{"formula": "V25O32", "sg": "P1", "xc": "r2SCAN+U, at 300 K with vibrations", "volume at 300 K with vibrations by r2SCAN+U [Å³ per atom]": 10.56}
{"formula": "triclinic MnNpO₄(OH)₂", "sg": "P1̄", "xc": "r²SCAN", "magnetic moment [μB/atom]": 0.40}
{"formula": "orthorhombic Zr₂TaRh", "sg": "Cmmm", "xc": "HSE06", "calculated band gap [eV]": 0.00}
{"formula": "cubic Sr₄Ir₆O₁₉", "sg": "I23", "xc": "r²SCAN", "mean Bader charge (Sr) [e]": 1.67, "mean Bader charge (Ir) [e]": 2.07, "mean Bader charge (O) [e]": -1.01}
{"formula": "ScAsS3", "sg": "Pnma", "case": "Ge on As's site", "xc": "r2SCAN+rVV10 with HSE06 band edges", "remark": "further charges may be stable", "zero phonon line (electron capture at charge 0) [eV]": 1.32, "relaxation energy (electron capture at charge 0) [eV]": 0.25, "mean phonon energy (electron capture at charge 0) [meV]": 31, "lower bound on the Huang Rhys factor (electron capture at charge 0)": 8.1, "classical barrier to nonradiative capture (electron capture at charge 0) [eV]": 1.15, "emission peak if radiative (electron capture at charge 0) [eV]": 1.07}
{"formula": "tetragonal SrZrPd₆", "sg": "P4/mmm", "xc": "r²SCAN", "resistivity times mean free path along worst axis [×10⁻¹⁶ Ω m²]": 23.2}
{"formula": "CaYAgS3", "sg": "C2/m", "xc": "r²SCAN", "elastic constant (C46) [GPa]": 1.0}
{"formula": "rhombohedral V₂MoCr", "sg": "R3̄m", "xc": "r²SCAN", "mean Bader basin volume (V) [Å³]": 11.1, "mean Bader basin volume (Mo) [Å³]": 18.5, "mean Bader basin volume (Cr) [Å³]": 13.5}
{"formula": "V2WPd", "sg": "Cmmm", "xc": "r²SCAN", "calculated band gap [eV]": 0.00}
{"formula": "monoclinic MgSi₁₆O₃₂", "sg": "P2/m", "xc": "HSE06", "calculated band gap [eV]": 3.25}
{"formula": "monoclinic Ba₈Ga₂Sn", "sg": "C2/m", "xc": "r²SCAN", "plasma frequency [eV]": 1.09, "rms Fermi velocity [×10⁵ m/s]": 2.15, "resistivity times mean free path [×10⁻¹⁶ Ω m²]": 97.3, "lowest plasma frequency [eV]": 1.01, "highest plasma frequency [eV]": 1.15, "resistivity times mean free path along best axis [×10⁻¹⁶ Ω m²]": 86.4}
{"formula": "ThSnI6", "sg": "P-31c", "case": "at 300 K", "xc": "r2SCAN+rVV10", "lattice thermal conductivity within one 100 nm grain (a) [W/(m K)]": 0.32, "lattice thermal conductivity within one 100 nm grain (b) [W/(m K)]": 0.32, "lattice thermal conductivity within one 100 nm grain (c) [W/(m K)]": 0.46}
{"formula": "trigonal Cu₃PO₄", "sg": "P3̄m1", "case": "CB electrons", "xc": "HSE06+SOC", "highest power factor over relaxation time (300 K) [×10¹⁰ W/(m K² s)]": 9.1, "highest power factor over relaxation time (600 K) [×10¹⁰ W/(m K² s)]": 20, "highest power factor over relaxation time (900 K) [×10¹⁰ W/(m K² s)]": 30}
{"formula": "TiSnO4", "sg": "I-4m2", "xc": "HSE06", "calculated smallest direct gap [eV]": 4.363}
{"formula": "Ba2InNbO6", "sg": "Fm-3m", "case": "K on Ba's site", "xc": "r2SCAN with HSE06 band edges", "transition level above valence band (0/-1) [eV]": 0.61, "transition level below conduction band (0/-1) [eV]": 4.51}
{"formula": "KLiHfCl6", "sg": "P-31c", "xc": "r2SCAN+SOC", "valence spin splitting [meV]": 0.00, "valence spin splitting coefficient α [eV Å]": 0.00, "conduction spin splitting [meV]": 0.00, "conduction spin splitting coefficient α [eV Å]": 0.00}
{"formula": "monoclinic Li₂ZnSnO₄", "sg": "Pc", "xc": "r²SCAN", "distance to the next valence band [eV]": 0.00}
{"formula": "R-3m Bi3Se4(0001) on R-3 CaSnF6(01-12)", "xc": "r2SCAN+rVV10", "shortest distance across [Å]": 2.69, "interface dipole [eV]": 0.620}
{"formula": "Zr2N2Se", "sg": "P63/mmc", "case": "interstitial Se, in the growth that favours it most", "xc": "r2SCAN with HSE06 band edges", "remark": "further charges may be stable", "formation energy with Fermi level at valence band top (charge +2) [eV]": 5.07, "formation energy with Fermi level at valence band top (charge +1) [eV]": 5.64, "formation energy with Fermi level at valence band top (charge 0) [eV]": 6.12}
{"formula": "monoclinic Sr₂Bi₂O₂S₃", "sg": "C2/m", "case": "Li replacing Sr, in the growth that favours it most", "xc": "r2SCAN with HSE06 band edges", "formation energy with Fermi level in mid gap [eV]": 0.39}
{"formula": "tetragonal Cu₂BeGeTe₄", "sg": "I4̄2m", "xc": "r²SCAN", "shear modulus [GPa]": 29, "Young's modulus [GPa]": 74}
{"formula": "(010) orthorhombic Ca₂PdCuAl₄ surface", "sg": "Amm2", "case": "10.4 Å film", "xc": "vdW-DF2", "work function [eV]": 4.03}
{"formula": "trigonal Cs₂La₂SSe₃", "sg": "P3m1", "case": "+1.5% biaxial strain in the (0001) plane, other dimensions held", "xc": "PBEsol", "lowest optical phonon at the zone centre (negative if imaginary) [cm⁻¹]": 30.04, "mean electronic relative permittivity": 5.274, "long-wavelength refractive index (mean over directions)": 2.297, "birefringence (extraordinary less ordinary index)": -0.217}
{"formula": "tetragonal VRh₄Pt₃", "sg": "I4/mmm", "xc": "r²SCAN", "resistivity times mean free path along worst axis [×10⁻¹⁶ Ω m²]": 15.2}
{"formula": "monoclinic WHf₂Se₃Te₃", "sg": "Cm", "case": "at 4 GPa", "xc": "HSE06", "density of states within about 0.2 eV of the Fermi level [states/eV per atom]": 0.345}
{"formula": "Pd3CuAl2", "sg": "P4/mmm", "xc": "r²SCAN", "interband ε2 (3 eV)": 7.1, "interband ε2 (5 eV)": 4.9}
{"formula": "MgₓCa₁₋ₓCN₂ (x = 0.733)", "sg": "R3̄m", "case": "random-alloy phase", "xc": "HSE06", "gaps to the conduction edge at other points (Γ) [eV]": 5.18, "gaps to the conduction edge at other points (near k = (0.46, 0, 0.84)) [eV]": 5.27}
{"formula": "rhombohedral Zr₂Cu₃Si", "sg": "R3̄m", "xc": "PBEsol+SOC", "remark": "doubtful: a missing or small moment may come from starting with too little spin, or none", "density of states within about 0.2 eV of the Fermi level [states/eV per atom]": 1.321, "largest spin moment on one atom [μB]": 0.000}
{"formula": "BaGe4O9", "sg": "P321", "case": "F on O's site, site 6g at 0.11 0.79 0.69, in the growth that favours it most", "xc": "r2SCAN with HSE06 band edges", "remark": "The perfect crystal gains by a distortion that a defect or a carrier set off in another calculation, so it is probably unstable at 0 K, and these numbers are for the undistorted form", "formation energy with Fermi level in mid gap [eV]": 0.39}
{"formula": "tetragonal V₃B₂ (100) contact on monoclinic SrGa₄O₇ (100)", "xc": "r2SCAN+rVV10 with HSE06 band edges", "remark": "this method failed a lab check: a barrier's change between two metals on one substrate", "electron barrier [eV]": 0.927, "hole barrier [eV]": 3.45}
{"formula": "monoclinic Li₂PbGeSe₂S₂", "sg": "C2", "xc": "r2SCAN shifted to the HSE06 gap+SOC", "calculated onset above band gap [eV]": 0.20, "onset of direct absorption at 10 per μm [eV]": 2.59, "direct absorption at 589 nm [per μm]": 1.2, "efficiency of an ideal solar cell 0.5 μm thick by direct absorption [%]": 18.5}
{"formula": "CrGe2F6", "sg": "C2/c", "xc": "r2SCAN+U+rVV10", "energy above hull [meV/atom]": 176, "density [g/cm³]": 4.07}